Computed values

We ran r2SCAN+rVV10 on In<sub>2</sub>HfI<sub>4</sub>Br<sub>2</sub> [C2/m] and found that its quadrupole coupling size (Hf) is 1262 MHz, its highest NQR line (Hf) is 270 MHz, its field gradient Vzz (I) is 14.4 ×10²¹ V/m², its field gradient's asymmetry (I) is 0.93, its quadrupole coupling size (I) is 240 MHz and its highest NQR line (I) is 64.2 MHz.

When Ca<sub>2</sub>Ir<sub>3</sub>Ge<sub>4</sub> [Cmce] is calculated with DFT-r2SCAN, the states at the Fermi level is 0.57 per eV per atom.

When CsCaBr<sub>2</sub>Cl [Cmmm] is calculated with DFT-r2SCAN, the volume is 35 Å³/atom.

We ran DFT-r2SCAN on Li<sub>4</sub>SrN<sub>2</sub> [I4<sub>1</sub>/amd] (at 600 K) and found that its median free path (heat carriers) is 6.2 nm, its median speed (heat carriers) is 3.3 km/s and its median lifetime (heat carriers) is 1.3 ps.

We ran r2SCAN+rVV10 on BiBr<sub>11</sub> [P-1] and found that its nearest neighbours (Br–Br) is 2.50 Å and its nearest neighbours (Bi–Br) is 2.80 Å.

We ran DFT-PBEsol on Co<sub>3</sub>Ru<sub>2</sub> [P4/mmm] and found that its bulk modulus is 279 GPa.

When V<sub>5</sub>Se<sub>4</sub>S<sub>4</sub> [C2/m] is calculated with DFT-r2SCAN, the elastic constant (C44) is 55.9 GPa, the elastic constant (C55) is 50.8 GPa, the elastic constant (C66) is 39.8 GPa, the elastic constant (C15) is -7.8 GPa, the elastic constant (C25) is 6.9 GPa and the elastic constant (C35) is -9.0 GPa.

When BaSiS<sub>3</sub> [C2/c] is calculated with r2SCAN+rVV10, the bulk modulus is 34 GPa.

We ran DFT-r2SCAN on Li<sub>3</sub>USn<sub>2</sub>S<sub>6</sub> [C2/m] and found that its mean electron mass is 9.00 m_e.

When interstitial O in SrCa(CO3)2 [Pmc21] (in the growth that favours it most) is calculated with r2SCAN with HSE06 band edges, the formation energy with Fermi level at valence band top (charge 0) is 2.98 eV, the formation energy with Fermi level at valence band top (charge -1) is 5.47 eV and the formation energy with Fermi level at valence band top (charge -2) is 8.15 eV.

When Hg3Tl4S2 [C2/m] is calculated with r2SCAN+rVV10, the states at the Fermi level is 0.11 per eV per atom.

We ran DFT-r2SCAN on CaNb<sub>2</sub>O<sub>3</sub>(PO<sub>4</sub>)<sub>2</sub> [C2/c] and found that its electrons per atom (filled shells, Nb 4d) is 2.5, its band centre from the valence band top (filled shells, Nb 4d) is -3.94 eV, its electrons per atom (filled shells, P 3p) is 1.0, its band centre from the valence band top (filled shells, P 3p) is -4.96 eV, its electrons per atom (filled shells, O 2p) is 5.0 and its band centre from the valence band top (filled shells, O 2p) is -2.58 eV.

We ran DFT-r2SCAN on ZrTi<sub>3</sub>Zn [Cmcm] and found that its net moment is 0.2 μB/atom.

When CsVS<sub>2</sub> [C2/c] is calculated with DFT-PBEsol, the shortest distance from S to its first shell of neighbours is 2.220 Å and the longest distance from S to its first shell of neighbours is 2.223 Å.

When CaY<sub>2</sub>AlO [P4/mmm] is calculated with DFT-r2SCAN, the elastic constant (C11) is 159 GPa, the elastic constant (C12) is 49.8 GPa, the elastic constant (C13) is 38.0 GPa, the elastic constant (C33) is 139 GPa, the elastic constant (C44) is 59.3 GPa and the elastic constant (C66) is 58.8 GPa.

When BiCuSCl<sub>2</sub> [Cmcm] is calculated with r2SCAN + SOC (remark: The undoped crystal's own electrons and holes change the coefficient by 10 μV/K or more up to 10¹⁹ per cm³ at 600 K and up to 10²⁰ at 900 K, and the second set's often at heavier doping and lower temperature too. Those values, of which some even have their sign reversed, hang on the gap, and on giving electrons and holes the same relaxation time. r2SCAN usually makes a gap too narrow. HSE06 gives these bands a gap of 1.26 eV), the undoped conductivity over relaxation time (a, 300 K) is 0.0012 ×10¹⁸ per Ω m s, the undoped conductivity over relaxation time (a, 600 K) is 0.28 ×10¹⁸ per Ω m s, the undoped conductivity over relaxation time (a, 900 K) is 2.0 ×10¹⁸ per Ω m s, the undoped conductivity over relaxation time (b, 300 K) is 0.00024 ×10¹⁸ per Ω m s, the undoped conductivity over relaxation time (b, 600 K) is 0.045 ×10¹⁸ per Ω m s and the undoped conductivity over relaxation time (b, 900 K) is 0.30 ×10¹⁸ per Ω m s.